Calculated properties

Within DFT (PBEsol), Co₂Au₃In₂Bi (Pmm2) is found to have a longest distance from Au to its first shell of neighbours of 3.519 Å.